[N12] Fe5Ga (Cmmm): magnetic moment per formula unit = 10.49 μB